{"formula": "PbZrO3(001) (Pbam) (distorted by relaxation)/TiN(100) (Fm-3m) interface", "xc": "r2SCAN+rVV10", "remark": "this method missed its lab check", "film material's bulk k-value (static, out-of-plane)": 89.1, "high-frequency relative permittivity ε∞ of the film's bulk crystal along the interface normal": 5.72}